Crystal; Symmetry; Case; Theory; Result
intermetallic V₄Mo₂Ru₃; P3̄m1; -; DFT (r2SCAN); states at the Fermi level 1.00 per eV per atom
1T-PdTe₂(0001) grown on paraelectric BaAl₂O₄(0001); -; -; r2SCAN+rVV10; "shortest distance across 2.92 Å; interface dipole -0.182 eV"
FeGaIrO6; P-31c; -; r2SCAN+U shifted to the HSE06 gap; "calculated onset above band gap 0.01 eV; onset of direct absorption at 10 per μm 1.58 eV; direct absorption at 589 nm 43 per μm; efficiency of an ideal solar cell 0.5 μm thick by direct absorption 32.5 %"
Mo₂S₇SeW₂; P3m1; -0.75% (0001) biaxial strain; r2SCAN+D3(BJ); lowest optical phonon at the zone centre (negative if imaginary) 18.27 cm⁻¹